* NiRhAs (No. 62): DFT (r2SCAN) net magnetic moment 0.00 μB per formula unit
* LiV3O6(TeO3)2 (No. 2): DFT (r2SCAN) net magnetic moment 0.00 μB per formula unit
* NaTiSb (No. 129): DFT (PBE) net magnetic moment 0.9 μB per formula unit
* Cs3FeO4 (No. 139): HSE03 (remark: another spin order may be lower) net magnetic moment 5.00 μB per formula unit